Computed values

## Hf5IrIn4 in P4/mmm
PET-OMat-S (machine-learned potential) results
modulus of rigidity (Hill average): 46.17 GPa
Young's modulus (Voigt–Reuss–Hill average): 121.1 GPa
C11: 168.1 GPa
C12: 76.80 GPa
C13: 82.41 GPa
C33: 146.4 GPa

## Cd3SSeTe in Imm2
Stillinger-Weber (force field) results
modulus of rigidity (Hill average): 27.72 GPa
Young's modulus (Voigt–Reuss–Hill average): 70.27 GPa
Poisson's ratio (Voigt–Reuss–Hill average): 0.267
polycrystalline P-wave velocity: 3.961 km s⁻¹
aggregate shear-wave velocity VS: 2.232 km s⁻¹
ΘD (elastic): 241.6 K